DFT results

| compound | space group | case | theory | median mean free path Λ of thermal energy carriers [nm] | median vg (heat carriers) [km s⁻¹] | thermal-conductivity-weighted median phonon lifetime [ps] |
|---|---|---|---|---|---|---|
| half-Heusler ThPtSn | - | at 300 K | r²SCAN | 17 | 1.7 | 10 |
| WFeSi | F-43m | at 600 K | r²SCAN | 58 | 3.3 | 15 |
| KPrTe₂ | R-3m | at 300 K | r2SCAN+rVV10 | 21 | 1.4 | 13 |
| Ba₂Co(SeO₃)₂Cl₂ | Pnnm | at 300 K | r2SCAN+U | 9.1 | 2.0 | 4.4 |